Computed values

Formula  Symmetry  Method  Cell volume [Å³]  Number of formula units Z
Zn4TeSSe2  Pm, no. 6  WC  182.3  1